Calculated properties

At the HSEsol level, YCo3B2 (P6/mmm) shows a conventional cell volume (Z = 1) of 63.60 Å³.
According to PET-OMat-S (machine-learned potential), MoCuKN2 (P-4m2, tetragonal) has a cell volume (Z = 1) of 83.07 Å³.
At the r²SCAN level, AlGaNSb (Pmc21, orthorhombic) shows a unit cell volume of 147.1 Å³, a number of atoms in the cell of 8 and a volume per atom of 18.39 Å³.
According to PET-MAD-S 1.6 (machine-learned potential), Co3Si (P63/mmc) has a volume of the conventional unit cell (8 atoms) of 80.94 Å³.
At the r2SCAN+U level, CoIBr (I212121, orthorhombic) shows a cell volume V of 422.6 Å³ and a number of atoms in the cell of 12.
According to r²SCAN, yttrium fluoride (YF3) (Pm-3m, cubic) has a unit cell volume (4 atoms) of 82.30 Å³.
According to WC, Sn2TaTi3 (P-3m1, trigonal) has a cell volume V of 106.3 Å³ and a number of formula units Z of 1.
At the r²SCAN level, CaInSn4 (Immm) shows a unit cell volume (Z = 2) of 336.8 Å³.
At the MEAM (force field) level, NiCoFe (P3m1, trigonal) shows a unit cell volume (3 atoms) of 33.89 Å³ and a volume per atom of 11.30 Å³.
At the HSE level, L10 MnPd (P4/mmm) (remark: not the ground state) shows a unit cell volume of 31.21 Å³, a number of formula units Z of 1 and a volume per atom of 15.61 Å³.
At the r²SCAN level, Ga2HfTaN5 (Pc) shows a unit-cell volume of 829.4 Å³ and a number of atoms in the cell of 72.
At the SevenNet-0 (machine-learned potential) level, NiPdRuSi6 (I4mm, tetragonal) shows a volume of the unit cell of 268.6 Å³, a number of formula units Z of 2 and a volume per atom of 14.92 Å³.